| Compound | Symmetry | Functional | Longest Zr–X distance (X = first-shell neighbor) [Å] |
|---|---|---|---|
| ZrNiGe | Pnma | r²SCAN | 3.492 |